ZrPH in P-6m2
functional: GGA-PBE
unit cell volume (Z = 1): 38.79 Å³